Calculated properties

crystal & space group & functional & result \\
\hline
rhombohedral AgSScSe & No. 166 & r2SCAN meta-GGA & cell volume V (hexagonal axes) 506.2 Å³; number of formula units Z 6 \\
tetragonal MgN2Ta & No. 141 & DFT (PBEsol) & volume of the conventional unit cell 161.2 Å³; number of formula units Z 4 \\
Ge2SeS & Pm & r2SCAN+D4 & unit cell volume 92.44 Å³; number of formula units Z 1 \\
tetragonal chromium monoboride & - & DFT (PBEsol) & unit-cell volume 130.0 Å³; number of formula units Z 8 \\
monoclinic As2Bi6La3Sb & No. 12 & HSE06 hybrid DFT & unit cell volume 690.8 Å³; number of atoms in the cell 24; volume per atom 28.78 Å³ \\
cubic Na3O3Sb & No. 217 & DFT (PBEsol) & unit cell volume (Z = 8) 853.2 Å³ \\
MgC2 & P42/mnm & DFT (PBEsol) & cell volume V 75.49 Å³; number of formula units Z 2 \\
hexagonal Pd2ScSn & No. 194 & DFT (PBEsol) & volume of the conventional unit cell (Z = 2) 145.2 Å³ \\
orthorhombic Si7Sn & No. 38 & DFT (PBEsol) & volume of the unit cell 346.1 Å³; number of atoms in the cell 16 \\
B2 AlY & - & DFT (PBEsol) & volume of the conventional unit cell (Z = 1) 45.28 Å³ \\
2H-molybdenum diselenide & - & r2SCAN+rVV10 & volume of the unit cell 125.8 Å³; number of formula units Z 2 \\
orthorhombic AlGa3Hf2 & No. 65 & r2SCAN meta-GGA & cell volume 206.2 Å³; number of formula units Z 2; volume per atom 17.18 Å³ \\
cubic barium stannate & - & AM05 & volume of the conventional unit cell (Z = 1) 71.91 Å³ \\
orthorhombic Au5Ca3Ga6 & No. 59 & r2SCAN meta-GGA & unit cell volume 546.0 Å³; number of formula units Z 2 \\
orthorhombic O3PdSr2 & No. 71 & DFT (PBEsol) & unit cell volume (Z = 2) 178.1 Å³ \\
tetragonal Al2CuRh3 & No. 123 & vdW-DF3-opt1 & unit cell volume (6 atoms) 78.24 Å³; volume per atom 13.04 Å³ \\
orthorhombic MgNY3 & No. 47 & r2SCAN meta-GGA & cell volume (5 atoms) 118.6 Å³ \\
Cu2NiSn & Fm-3m & revPBE+D3 & cell volume 209.9 Å³; number of formula units Z 4; volume per atom 13.12 Å³ \\
A15 GeMo3 & No. 223 & MACE-MPA-0 (machine-learned potential) & volume of the conventional unit cell 122.6 Å³; number of formula units Z 2 \\
monoclinic SnTe3Th & No. 11 & r2SCAN+rVV10 & cell volume 338.3 Å³; number of atoms in the cell 10 \\
monoclinic GeS3Sn2 & No. 15 & DFT (PBEsol) & conventional cell volume 530.6 Å³; number of atoms in the cell 24 \\
orthorhombic AlIn2Rh3 & No. 65 & r2SCAN+rVV10 & unit cell volume 183.5 Å³; number of atoms in the cell 12 \\
tetragonal SbScY & No. 129 & PET-MAD-S 1.6 (machine-learned potential) & unit cell volume 154.0 Å³; number of atoms in the cell 6 \\
tetragonal Al2MnN4Sn & No. 82 & r2SCAN meta-GGA & volume of the unit cell 193.3 Å³; number of formula units Z 2 \\
BeMg3Se4 & I-42m & MS-B86bl & volume of the conventional unit cell 389.9 Å³; number of formula units Z 2 \\
tetragonal AgAuCu2 & No. 123 & EAM (force field) & volume of the conventional unit cell 58.35 Å³; number of formula units Z 1; volume per atom 14.59 Å³ \\
tetragonal AuBr4K & No. 140 & DFT (PBE) & volume of the unit cell 882.2 Å³; number of atoms in the cell 24 \\
orthorhombic AuCu4InSn2 & No. 25 & r2SCAN meta-GGA & volume of the unit cell (8 atoms) 144.5 Å³; volume per atom 18.06 Å³ \\
CsInTe & P3m1 & MS2 & unit cell volume (Z = 1) 131.8 Å³; volume per atom 43.95 Å³ \\
rhombohedral MoPt3 & No. 166 & HSE06 hybrid DFT & unit cell volume (hexagonal axes, Z = 3) 181.2 Å³ \\
orthorhombic Al6CuMo2Ni & No. 38 & r2SCAN meta-GGA & cell volume 280.4 Å³; number of formula units Z 2 \\
tetragonal P2Ru2Sn & No. 139 & r2SCAN+rVV10 & cell volume (10 atoms) 155.4 Å³ \\